At the LDA level, BaAuSn3 (No. 107) shows a unit cell volume (10 atoms) of 269.3 Å³. At the r2SCAN level, Fe2NiIrPt (No. 99) shows a unit cell volume (10 atoms) of 131.2 Å³. According to GFN1-xTB (tight binding), titanium(IV) oxide-II (No. 60) has a unit cell volume of 110.0 Å³, a number of atoms in the cell of 12 and a volume per atom of 9.163 Å³. According to r2SCAN, Li3CuP3 (No. 12) has a unit cell volume of 417.8 Å³, a number of atoms in the cell of 28 and a volume per atom of 14.92 Å³. At the PBE+U level, K3NaCr2F12 (No. 115) shows a unit cell volume of 283.7 Å³, a number of atoms in the cell of 18 and a volume per atom of 15.76 Å³. At the r2SCAN level, HfTiGe (No. 189) shows a unit cell volume of 158.6 Å³, a number of atoms in the cell of 9 and a volume per atom of 17.62 Å³. According to PBEsol, Y12InSn3 (P4/mmm) has a unit cell volume (Z = 1) of 431.1 Å³. At the PBEsol level, PbSc2SnO6 (R3) shows a unit cell volume (hexagonal axes, 30 atoms) of 387.1 Å³. According to r2SCAN, HfSeH2 (R3m) has a unit cell volume (hexagonal axes, 12 atoms) of 143.6 Å³. At the PET-OMat-S (machine-learned potential) level, Sc4CoRh5Sn4 (Pm) shows a unit cell volume of 255.8 Å³ and a number of formula units Z of 1. At the PBEsol level, TiNb2 (No. 139) shows a unit cell volume of 102.8 Å³ and a number of formula units Z of 2. According to r2SCAN, Ba2RuO6 (No. 12) has a unit cell volume (Z = 16) of 2169 Å³ and a volume per atom of 15.06 Å³. At the Stillinger-Weber (force field) level, Cd3ZnSeTe3 (No. 8) shows a unit cell volume of 493.7 Å³ and a number of formula units Z of 2. At the r2SCAN+rVV10 level, Y3InSe6 (No. 36) shows a unit cell volume (40 atoms) of 1062 Å³ and a volume per atom of 26.54 Å³. At the r2SCAN level, Rb2CuCl2F2 (No. 71) shows a unit cell volume (14 atoms) of 305.1 Å³. According to r2SCAN+rVV10, Rb3Er2Cl9 (No. 164) has a unit cell volume of 413.4 Å³ and a number of atoms in the cell of 14. At the r2SCAN+U+rVV10 level, Ca3Fe2O5Cl2 (No. 139) shows a unit cell volume of 340.6 Å³ and a number of atoms in the cell of 24. According to r2SCAN, ZrB (R-3m) has a unit cell volume (hexagonal axes) of 166.9 Å³ and a number of atoms in the cell of 12. According to r2SCAN, cubic disilver oxide has a unit cell volume (Z = 2) of 107.6 Å³. At the PBEsol level, GaP (gallium monophosphide) (No. 166) shows a unit cell volume (hexagonal axes, Z = 6) of 241.9 Å³. At the PET-OMat-S (machine-learned potential) level, Ti3CoNi4Si4 (No. 6) shows a unit cell volume of 152.0 Å³ and a number of atoms in the cell of 12. According to PBEsol, TaWSi2As2 (No. 99) has a unit cell volume (6 atoms) of 92.82 Å³. According to r2SCAN+rVV10, NaCl-type thorium nitride has a unit cell volume (8 atoms) of 137.0 Å³. At the r2SCAN level, NbPtSn (No. 216) shows a unit cell volume (12 atoms) of 247.1 Å³ and a volume per atom of 20.59 Å³.